Simulation summary

| formula | symmetry | functional | result |
|---|---|---|---|
| cubic LiMgPtSn | F4̄3m | MACE-MPA-0 (machine-learned potential) | conventional cell volume 273.2 Å³; number of formula units Z 4 |
| monoclinic Na₂Ti₂VO₇ | P2₁/m | PBE+U | volume of the unit cell 297.8 Å³; number of atoms in the cell 24 |
| cubic La₅Ni₃In₂ | I2₁3 | GGA-PBE | unit cell volume 1033 Å³; number of atoms in the cell 40 |
| MgMnPt2 | Pmmm | r2SCAN meta-GGA | conventional cell volume (Z = 1) 60.67 Å³ |
| monoclinic Ti₂Ta₂C₃ | C2/m | r2SCAN meta-GGA | unit cell volume 168.6 Å³; number of formula units Z 2 |
| cubic Tl₂SBr₆ | Fm3̄m | DFT-LDA | unit cell volume 960.5 Å³; number of atoms in the cell 36 |
| monoclinic Sr₅AuP | P2₁/m | r2SCAN meta-GGA | unit cell volume (Z = 2) 593.0 Å³ |
| tetragonal Ti₂CrSi₂ | P4/mbm | r2SCAN meta-GGA | unit cell volume 140.1 Å³; number of formula units Z 2 |